DFT results

We ran PBEsol on the Ta_Zr defect in Zr-V compound ZrV₂ (space group I4₁/amd) (12.5% Ta doping, +2.4% biaxial strain in the (001) plane) and found that its near-Fermi-level density of states (DOS, window half-width ≈ 0.4 eV) is 1.702 states/eV per atom.
We ran PBE on La2O2Te (space group P-3m1) and found that its net magnetic moment μ is 0.00 Bohr magnetons per atom.